DFT results

## K2PbSb2 (Ibam)
HISS results
cell volume V: 840.5 Å³
number of atoms in the cell: 20

## WMnAl (I4mm, no. 107)
TM results
unit cell volume (Z = 2): 79.94 Å³

## Cu₃AsSe₂S₂ (C2, no. 5)
DFT-HSE06 results
unit cell volume: 319.7 Å³
number of formula units Z: 2
volume per atom: 19.98 Å³

## Na₈GdGa₆Ge₅O₂₄(CH₄)(BH₄) (P2, no. 3)
DFT-r2SCAN results
conventional cell volume: 792.2 Å³
number of formula units Z: 1